La2PdAl [P4/mmm]; r2SCAN; volume of the unit cell (Z = 1): 105.0 Å³
CsTlVF2Br4 [I-4m2]; HSE06; unit cell volume: 573.2 Å³; number of atoms in the cell: 18
Cs3FeS3 [Cmce]; r2SCAN+rVV10; unit cell volume (Z = 8): 1860 Å³
YRh2Ge2 [I4/mmm]; PBE; cell volume (10 atoms): 178.2 Å³; volume per atom: 17.82 Å³
PdAu2In3 [Cmcm]; r2SCAN; volume of the unit cell (Z = 4): 484.6 Å³
Ga2AlAs3 [Imm2]; PBEsol; unit cell volume: 276.1 Å³; number of atoms in the cell: 12
BaPbTi2O6 [P4/mmm]; PET-OMAD-S (machine-learned potential); unit cell volume (10 atoms): 123.0 Å³; volume per atom: 12.30 Å³
rock salt ZrN; r2SCAN+D3(BJ); unit cell volume (8 atoms): 95.46 Å³; volume per atom: 11.93 Å³
Ba2Bi2O5 [P3_121]; r2SCAN+U; volume of the unit cell (Z = 3): 501.9 Å³
AuSb4P5 [P2]; r2SCAN+rVV10; conventional cell volume: 2006 Å³; number of atoms in the cell: 80; volume per atom: 25.07 Å³
KAlO2 [Fd-3m]; PET-MAD-S 1.6 (machine-learned potential); unit cell volume: 508.4 Å³; number of atoms in the cell: 32
YTeI [Pmmn]; optB88-vdW; unit cell volume (Z = 2): 229.2 Å³; volume per atom: 38.20 Å³
Cs2B2ZrO6 [R-3m]; MACE-MPA-0 (machine-learned potential); volume of the conventional unit cell (hexagonal axes): 587.7 Å³; number of atoms in the cell: 33; volume per atom: 17.81 Å³
MgZnSe2 [R3m]; PBE; volume of the unit cell (hexagonal axes): 302.3 Å³; number of formula units Z: 3
CaSb [P6_3/mmc]; r2SCAN+D4; volume of the conventional unit cell (Z = 2): 128.7 Å³
rutile NiF2 [P4_2/mnm]; r2SCAN+D4; volume of the unit cell (Z = 2): 65.70 Å³